crystal, space group, method, formation energy [eV/atom]
monoclinic Cd2ScPd2, "C2/m, No. 12", BEEF-vdW, -0.52